{"compound": "BaTiSe3", "space_group": "P63/mmc", "method": "HSE06 + SOC", "n_i at 300 K [cm⁻³]": 3.1e+19, "n_i at 600 K [cm⁻³]": 9.1e+19, "n_i at 900 K [cm⁻³]": 1.8e+20}
{"compound": "Ru₂CaP₂", "space_group": "#139", "method": "r²SCAN + SOC", "remark": "The undoped crystal's own electrons and holes change the coefficient by 10 μV/K or more up to 10²¹ per cm³ at 300 K, up to 10²¹ at 600 K and up to 10²¹ at 900 K, and the second set's often at heavier doping and lower temperature too. Those values, of which some even have their sign reversed, hang on the overlap, and on giving electrons and holes the same relaxation time. r2SCAN can close a real gap. HSE06 gives these bands no gap", "n_i at 300 K [cm⁻³]": 5e+21, "n_i at 600 K [cm⁻³]": 5e+21, "n_i at 900 K [cm⁻³]": 5.1e+21}
{"compound": "Ba2PdHfO6", "space_group": "Fm-3m", "method": "r²SCAN + SOC", "remark": "The undoped crystal's own electrons and holes change the coefficient by 10 μV/K or more up to 10¹⁸ per cm³ at 900 K, and the second set's often at heavier doping and lower temperature too. Those values hang on the gap, and on giving electrons and holes the same relaxation time. r2SCAN usually makes a gap too narrow. HSE06 gives these bands a gap of 2.85 eV", "n_i at 900 K [cm⁻³]": 1.2e+17}
{"compound": "Ca₂SrTe₃", "space_group": "#71", "method": "r²SCAN + SOC", "n_i at 900 K [cm⁻³]": 1.8e+15}
{"compound": "Ba2Ca3Bi4", "space_group": "P21/c", "method": "r²SCAN + SOC", "remark": "The undoped crystal's own electrons and holes change the coefficient by 10 μV/K or more up to 10¹⁸ per cm³ at 300 K, up to 10¹⁹ at 600 K and up to 10²⁰ at 900 K, and the second set's often at heavier doping and lower temperature too. Those values hang on the gap, and on giving electrons and holes the same relaxation time. r2SCAN usually makes a gap too narrow. HSE06 gives these bands a gap of 0.31 eV", "n_i at 300 K [cm⁻³]": 3.7e+17, "n_i at 600 K [cm⁻³]": 1.5e+19, "n_i at 900 K [cm⁻³]": 6.4e+19}
{"compound": "SnSrBa", "space_group": "#62", "method": "HSE06 + SOC", "n_i at 300 K [cm⁻³]": 1.7e+16, "n_i at 600 K [cm⁻³]": 1.4e+18, "n_i at 900 K [cm⁻³]": 9.1e+18}
{"compound": "MgHg3Se4", "space_group": "P-43m", "method": "r²SCAN + SOC", "remark": "The undoped crystal's own electrons and holes change the coefficient by 10 μV/K or more up to 10¹⁸ per cm³ at 300 K, up to 10¹⁹ at 600 K and up to 10²⁰ at 900 K, and the second set's often at heavier doping and lower temperature too. Those values, of which some even have their sign reversed, hang on the gap, and on giving electrons and holes the same relaxation time. r2SCAN usually makes a gap too narrow. HSE06 gives these bands a gap of 0.65 eV", "n_i at 300 K [cm⁻³]": 3e+16, "n_i at 600 K [cm⁻³]": 8.6e+17, "n_i at 900 K [cm⁻³]": 3.7e+18}
{"compound": "VAg₅S₄F₂", "space_group": "#38", "method": "HSE06 + SOC", "n_i at 600 K [cm⁻³]": 4.2e+15, "n_i at 900 K [cm⁻³]": 3e+17}
{"compound": "ScAs₃S₆", "space_group": "#11", "method": "r²SCAN + SOC", "remark": "The undoped crystal's own electrons and holes change the coefficient by 10 μV/K or more up to 10¹⁸ per cm³ at 600 K and up to 10¹⁹ at 900 K, and the second set's often at heavier doping and lower temperature too. Those values, of which some even have their sign reversed, hang on the gap, and on giving electrons and holes the same relaxation time. r2SCAN usually makes a gap too narrow. HSE06 gives these bands a gap of 1.25 eV", "n_i at 600 K [cm⁻³]": 6.5e+16, "n_i at 900 K [cm⁻³]": 1.3e+18}
{"compound": "AlInCu₂Se₂S₂", "space_group": "#5", "method": "r²SCAN + SOC", "remark": "The undoped crystal's own electrons and holes change the coefficient by 10 μV/K or more up to 10¹⁸ per cm³ at 900 K, and the second set's often at heavier doping and lower temperature too. Those values hang on the gap, and on giving electrons and holes the same relaxation time. r2SCAN usually makes a gap too narrow. HSE06 gives these bands a gap of 1.71 eV", "n_i at 600 K [cm⁻³]": 5.7e+15, "n_i at 900 K [cm⁻³]": 2.4e+17}
{"compound": "Bi₂Ba₅OSe", "space_group": "#123", "method": "HSE06 + SOC", "n_i at 300 K [cm⁻³]": 6.6e+14, "n_i at 600 K [cm⁻³]": 1.6e+17, "n_i at 900 K [cm⁻³]": 1.4e+18}
{"compound": "Y3PO3", "space_group": "C2/m", "method": "r²SCAN + SOC", "n_i at 900 K [cm⁻³]": 1.4e+16}
{"compound": "W₂CuLaO₈", "space_group": "#2", "method": "r²SCAN + SOC", "remark": "The undoped crystal's own electrons and holes change the coefficient by 10 μV/K or more up to 10¹⁸ per cm³ at 900 K, and the second set's often at heavier doping and lower temperature too. Those values hang on the gap, and on giving electrons and holes the same relaxation time. r2SCAN usually makes a gap too narrow. HSE06 gives these bands a gap of 2.63 eV", "n_i at 900 K [cm⁻³]": 5.6e+16}
{"compound": "MoW₂S₆", "space_group": "#156", "method": "HSE06 + SOC", "n_i at 900 K [cm⁻³]": 2e+16}
{"compound": "palladium diphosphide (PdP₂)", "space_group": "#15", "method": "HSE06 + SOC", "n_i at 600 K [cm⁻³]": 7.1e+15, "n_i at 900 K [cm⁻³]": 3.4e+17}